Computed values

| crystal | space group | functional | result |
|---|---|---|---|
| C15 ZrV₂ | Fd3̄m | PBEsol | unit cell volume (24 atoms) 381.7 Å³ |
| In₂Y₆Ga₃Si | I4mm | PBEsol | unit cell volume (24 atoms) 549.8 Å³ |
| Sc₂HfCo | Cmcm | r2SCAN | unit cell volume 317.3 Å³; number of formula units Z 4 |
| Ba₂ZnO₂I₂ | C2/m | PET-MAD-S 1.6 (machine-learned potential) | unit cell volume (14 atoms) 390.3 Å³; volume per atom 27.88 Å³ |
| FrRbSe2 | P-62m | r²SCAN+rVV10 | unit cell volume 510.7 Å³; number of formula units Z 3 |
| CdZn₃O₄ | Cm | PBE | unit cell volume 427.2 Å³; number of formula units Z 4; volume per atom 13.35 Å³ |
| TaW₄Ru | P3̄m1 | HISS | unit cell volume (6 atoms) 93.77 Å³ |
| bismuth antimonide (BiSb) | P4/mmm | PBE | unit cell volume (2 atoms) 65.62 Å³ |
| MoSnS₄ | I4̄ | PET-MAD-S 1.6+D3(BJ) (machine-learned potential) | unit cell volume (12 atoms) 329.9 Å³ |
| fergusonite LaNbO4 | C2/c | r2SCAN | unit cell volume 335.8 Å³; number of formula units Z 4; volume per atom 13.99 Å³ |
| atokite (Pd₃Sn) | - | LDA | unit cell volume (4 atoms) 61.49 Å³ |
| Li₂TiI₆ | R3̄ | r²SCAN+D3(BJ) | unit cell volume (hexagonal axes) 873.9 Å³; number of formula units Z 3; volume per atom 32.37 Å³ |
| GaAlPAs | R3m | MACE-MPA-0 (machine-learned potential) | unit cell volume (hexagonal axes) 265.1 Å³; number of atoms in the cell 12 |
| La₄AlIn₃Se₈ | Cm | PBEsol | unit cell volume 806.5 Å³; number of formula units Z 2; volume per atom 25.20 Å³ |
| lithium hydrosulfide (LiSH) | Ama2 | AM05 | unit cell volume 193.8 Å³; number of formula units Z 4 |
| SrAu₂Ga₃ | C2/m | r2SCAN | unit cell volume (Z = 4) 514.1 Å³; volume per atom 21.42 Å³ |